First-principles data

1. ordered AlP0.4Sb0.6 [I-4m2, No. 119]: mBEEF direction-averaged hole mass mh (harmonic mean) 0.266 m_0
2. Au1 Ba1 Zn1 [C2/m, No. 12]: r2SCAN calculated bandgap energy 0.00 eV
3. Ra2PoO5 [C2/c]: r2SCAN formation energy -1.93 eV per atom
4. Ba4 O12 Pb1 Sn3 [Im-3m, No. 229], neutral point defect Va_Sn, periodic cell with 40 atoms: PBEsol density of states within about 0.4 eV of the Fermi energy 0.708 states/eV per atom
5. Be1 F4 H4 Li1 N1 [Pna2_1, No. 33]: r2SCAN (remark: signs depend on the cell's orientation) second-order nonlinear coefficient d33 0.09 pm/V, second-order nonlinear coefficient d31 0.07 pm/V, second-order nonlinear coefficient d32 0.01 pm/V
6. PdV2S4 [P-1]: r2SCAN TN 168 K, mean-field ordering temperature 404 K, Curie–Weiss θ 2.2 K, width of the magnon spectrum 184 meV, maximum magnon velocity v_max 33 km/s, minimum magnon velocity v_min 5.6 km/s
7. Ba1 Cu7 K3 S6 [C2/m, No. 12]: r2SCAN shifted to the HSE06 gap refractive index at 589 nm normal to the ab plane 2.54, refractive index n along [010] at λ = 589 nm 2.88, refractive index along the a axis at 589 nm 2.96
8. Ge2 Rh1 Sc3 Zn3 [P-62m, No. 189]: r2SCAN magnitude of the Ge quadrupole coupling constant 33.7 MHz, highest Ge NQR frequency 5.62 MHz
9. SrThP2S8 [P42/mbc], at 300 K: r2SCAN+rVV10 size of cubic forces relative to harmonic forces in per cent for classical thermal motion 16, four-phonon share of heat-carrying phonon scattering in per cent 7, coherence contribution to lattice thermal conductivity in percent 7
10. Br6 Cu2 Rb1 Sb1 [R-3, No. 148]: r2SCAN+rVV10 E above hull 89 meV atom⁻¹, E_coh 2.82 eV per atom, ρ 3.96 g/cc, formation energy with SOC -0.737 eV per atom
11. Cu1 Hf1 K1 S3 [Cmcm, No. 63], neutral point defect Va_Cu, periodic cell with 36 atoms: SOGGA (remark: doubtful) net μ_spin per cell 0.164 μ_B, highest spin moment of any atom 0.017 μ_B
12. BiTa3Nb15Sb10Te31 [P3m1]: r2SCAN+rVV10 ρ 8.44 g/cc, energy above the lowest-energy combination of other phases 17 meV atom⁻¹, E_coh 4.37 eV per atom, DOS(EF) 0.12 per eV per atom